formula & symmetry & lab value & theory & result \\
\hline
Ca$_4$MgZn & P4/mmm & - & r²SCAN & energy above the ground-state hull 17 meV per atom; cohesive energy (E$_{coh}$) 2.02 eV atom⁻¹; electronic DOS g(E$_F$) 0.82 per eV per atom; Sommerfeld parameter γ from the bare DOS at E$_F$ 11.58 mJ/(mol K²); volumetric mass density 2.11 g/cm³ \\
Ba8Sn2Ge & C2/m & - & r²SCAN & energy above the ground-state hull 66 meV per atom; cohesive energy (E$_{coh}$) 2.95 eV atom⁻¹; electronic DOS g(E$_F$) 0.41 per eV per atom; Sommerfeld parameter γ from the bare DOS at E$_F$ 10.7 mJ/(mol K²); volumetric mass density 4.67 g/cm³; formation energy E$_f$ calculated with spin–orbit coupling (SOC) -0.529 eV atom⁻¹ \\
Ca2MnAlO5 & Ima2 & - & r²SCAN & energy above the ground-state hull 0.0 meV per atom; cohesive energy (E$_{coh}$) 5.78 eV atom⁻¹; electronic DOS g(E$_F$) 0.07 per eV per atom; Sommerfeld parameter γ from the bare DOS at E$_F$ 1.53 mJ/(mol K²); volumetric mass density 3.75 g/cm³ \\
Ag2NiV2Te6 & P-1 & - & r²SCAN+rVV10 & energy above the ground-state hull 125 meV per atom; cohesive energy (E$_{coh}$) 3.53 eV atom⁻¹; electronic DOS g(E$_F$) 0.21 per eV per atom; Sommerfeld parameter γ from the bare DOS at E$_F$ 5.4 mJ/(mol K²); volumetric mass density 6.53 g/cm³; formation energy E$_f$ calculated with spin–orbit coupling (SOC) -0.235 eV atom⁻¹ \\
Y$_5$Ni$_2$Zn & I4/mcm & - & r²SCAN & energy above the ground-state hull 26 meV per atom; cohesive energy (E$_{coh}$) 4.19 eV atom⁻¹; electronic DOS g(E$_F$) 0.94 per eV per atom; Sommerfeld parameter γ from the bare DOS at E$_F$ 17.84 mJ/(mol K²); volumetric mass density 5.49 g/cm³ \\
BaSr$_3$Pt$_8$ & R3m & - & r²SCAN & energy above the ground-state hull 6 meV per atom; cohesive energy (E$_{coh}$) 5.33 eV atom⁻¹; electronic DOS g(E$_F$) 0.58 per eV per atom; Sommerfeld parameter γ from the bare DOS at E$_F$ 16.3 mJ/(mol K²); volumetric mass density 13.39 g/cm³; formation energy E$_f$ calculated with spin–orbit coupling (SOC) -0.881 eV atom⁻¹ \\
Y$_3$Ru$_3$Al & Cmcm & - & r²SCAN & energy above the ground-state hull 3 meV per atom; cohesive energy (E$_{coh}$) 5.43 eV atom⁻¹; electronic DOS g(E$_F$) 0.65 per eV per atom; Sommerfeld parameter γ from the bare DOS at E$_F$ 10.71 mJ/(mol K²); volumetric mass density 6.85 g/cm³ \\
MnTi$_4$S$_8$ & P$\bar{3}$m1 & - & r²SCAN+rVV10 & energy above the ground-state hull 73 meV per atom; cohesive energy (E$_{coh}$) 5.13 eV atom⁻¹; electronic DOS g(E$_F$) 0.26 per eV per atom; Sommerfeld parameter γ from the bare DOS at E$_F$ 8.1 mJ/(mol K²); volumetric mass density 3.51 g/cm³ \\
Pd3S4 & Fd-3m & - & r²SCAN & energy above the ground-state hull 89 meV per atom; cohesive energy (E$_{coh}$) 3.77 eV atom⁻¹; electronic DOS g(E$_F$) 0.28 per eV per atom; Sommerfeld parameter γ from the bare DOS at E$_F$ 4.55 mJ/(mol K²); volumetric mass density 5.87 g/cm³ \\
V3WIr4 & Cmmm & - & r²SCAN & energy above the ground-state hull 41 meV per atom; cohesive energy (E$_{coh}$) 6.80 eV atom⁻¹; electronic DOS g(E$_F$) 0.74 per eV per atom; Sommerfeld parameter γ from the bare DOS at E$_F$ 13.92 mJ/(mol K²); volumetric mass density 16.4 g/cm³; formation energy E$_f$ calculated with spin–orbit coupling (SOC) -0.486 eV atom⁻¹ \\
Sr$_2$Au$_4$InSi$_3$ & P$\bar{4}$m2 & - & r²SCAN & energy above the ground-state hull 36 meV per atom; cohesive energy (E$_{coh}$) 3.89 eV atom⁻¹; electronic DOS g(E$_F$) 0.37 per eV per atom; Sommerfeld parameter γ from the bare DOS at E$_F$ 8.7 mJ/(mol K²); volumetric mass density 9.16 g/cm³; formation energy E$_f$ calculated with spin–orbit coupling (SOC) -0.547 eV atom⁻¹ \\
La$_3$Mg$_2$Co$_2$ & C2/m & - & r²SCAN & energy above the ground-state hull 118 meV per atom; cohesive energy (E$_{coh}$) 3.51 eV atom⁻¹; electronic DOS g(E$_F$) 0.76 per eV per atom; Sommerfeld parameter γ from the bare DOS at E$_F$ 12.60 mJ/(mol K²); volumetric mass density 5.11 g/cm³ \\
Ni$_4$RhPt$_4$ & I4/mmm & - & r²SCAN & energy above the ground-state hull 42 meV per atom; cohesive energy (E$_{coh}$) 5.27 eV atom⁻¹; electronic DOS g(E$_F$) 0.94 per eV per atom; Sommerfeld parameter γ from the bare DOS at E$_F$ 19.98 mJ/(mol K²); volumetric mass density 15.53 g/cm³; formation energy E$_f$ calculated with spin–orbit coupling (SOC) -0.068 eV atom⁻¹ \\
CaAu$_4$Bi & F$\bar{4}$3m & - & r²SCAN & energy above the ground-state hull 8 meV per atom; cohesive energy (E$_{coh}$) 3.44 eV atom⁻¹; electronic DOS g(E$_F$) 0.37 per eV per atom; Sommerfeld parameter γ from the bare DOS at E$_F$ 5.28 mJ/(mol K²); volumetric mass density 13.49 g/cm³; formation energy E$_f$ calculated with spin–orbit coupling (SOC) -0.423 eV atom⁻¹ \\
YAgAu$_2$Ga$_2$ & P$\bar{3}$m1 & - & r²SCAN & energy above the ground-state hull 23 meV per atom; cohesive energy (E$_{coh}$) 3.79 eV atom⁻¹; electronic DOS g(E$_F$) 0.44 per eV per atom; Sommerfeld parameter γ from the bare DOS at E$_F$ 6.18 mJ/(mol K²); volumetric mass density 10.6 g/cm³; formation energy E$_f$ calculated with spin–orbit coupling (SOC) -0.551 eV atom⁻¹ \\
Tl$_2$GaSnSe$_4$ & C2 & - & r²SCAN+rVV10 & energy above the ground-state hull 75 meV per atom; cohesive energy (E$_{coh}$) 3.25 eV atom⁻¹; electronic DOS g(E$_F$) 0.18 per eV per atom; Sommerfeld parameter γ from the bare DOS at E$_F$ 3.44 mJ/(mol K²); volumetric mass density 6.83 g/cm³; formation energy E$_f$ calculated with spin–orbit coupling (SOC) -0.469 eV atom⁻¹ \\
Ti$_4$C$_2$AsP & P$\bar{6}$m2 & - & r²SCAN & energy above the ground-state hull 41 meV per atom; cohesive energy (E$_{coh}$) 6.10 eV atom⁻¹; electronic DOS g(E$_F$) 0.66 per eV per atom; Sommerfeld parameter γ from the bare DOS at E$_F$ 12.48 mJ/(mol K²); volumetric mass density 5.16 g/cm³ \\
Ti$_4$C$_2$O & C2/m & - & r²SCAN & energy above the ground-state hull 87 meV per atom; cohesive energy (E$_{coh}$) 6.66 eV atom⁻¹; electronic DOS g(E$_F$) 0.41 per eV per atom; Sommerfeld parameter γ from the bare DOS at E$_F$ 6.86 mJ/(mol K²); volumetric mass density 4.85 g/cm³ \\
Rb$_2$ZnSb$_2$ & C2/m & - & r²SCAN+rVV10 & energy above the ground-state hull 105 meV per atom; cohesive energy (E$_{coh}$) 2.20 eV atom⁻¹; electronic DOS g(E$_F$) 0.06 per eV per atom; Sommerfeld parameter γ from the bare DOS at E$_F$ 0.70 mJ/(mol K²); volumetric mass density 4.82 g/cm³; formation energy E$_f$ calculated with spin–orbit coupling (SOC) -0.420 eV atom⁻¹ \\
ZrMn6Sn6 & P6/mmm & - & r²SCAN & energy above the ground-state hull 7 meV per atom; cohesive energy (E$_{coh}$) 3.57 eV atom⁻¹; electronic DOS g(E$_F$) 0.75 per eV per atom; Sommerfeld parameter γ from the bare DOS at E$_F$ 22.9 mJ/(mol K²); volumetric mass density 7.69 g/cm³; formation energy E$_f$ calculated with spin–orbit coupling (SOC) -0.140 eV atom⁻¹ \\
MgCuIn & Pnma & - & r²SCAN & energy above the ground-state hull 24 meV per atom; cohesive energy (E$_{coh}$) 2.77 eV atom⁻¹; electronic DOS g(E$_F$) 0.31 per eV per atom; Sommerfeld parameter γ from the bare DOS at E$_F$ 2.19 mJ/(mol K²); volumetric mass density 5.72 g/cm³ \\
V$_6$GaSn & Pm$\bar{3}$ & - & r²SCAN & energy above the ground-state hull 35 meV per atom; cohesive energy (E$_{coh}$) 4.44 eV atom⁻¹; electronic DOS g(E$_F$) 0.83 per eV per atom; Sommerfeld parameter γ from the bare DOS at E$_F$ 15.60 mJ/(mol K²); volumetric mass density 6.86 g/cm³; formation energy E$_f$ calculated with spin–orbit coupling (SOC) -0.177 eV atom⁻¹ \\
plutonium (Pu) & P2$_1$/m & Pu (α, monoclinic, P21/m): density 19.84 g/cm³; Pu (δ, Fm-3m): Sommerfeld coefficient 53 mJ/(mol K²) & r²SCAN & energy above the ground-state hull 0.0 meV per atom; cohesive energy (E$_{coh}$) 3.28 eV atom⁻¹; electronic DOS g(E$_F$) 1.92 per eV per atom; Sommerfeld parameter γ from the bare DOS at E$_F$ 4.52 mJ/(mol K²); volumetric mass density 16.65 g/cm³; formation energy E$_f$ calculated with spin–orbit coupling (SOC) -0.033 eV atom⁻¹ \\
MoIr$_5$ & Cmmm & - & r²SCAN & energy above the ground-state hull 17 meV per atom; cohesive energy (E$_{coh}$) 7.10 eV atom⁻¹; electronic DOS g(E$_F$) 0.66 per eV per atom; Sommerfeld parameter γ from the bare DOS at E$_F$ 9.24 mJ/(mol K²); volumetric mass density 20.36 g/cm³; formation energy E$_f$ calculated with spin–orbit coupling (SOC) -0.221 eV atom⁻¹ \\